First-principles data

Calculations on Mo2VRh in P4/mmm with OFR2 yield an average volume per atom of 14.4 Å³ per atom.